DFT results

We ran r²SCAN+U on Ca$_2$MnSbO$_6$ (No. 2) and found that its ΔH$_f$ is -2.5 eV per atom.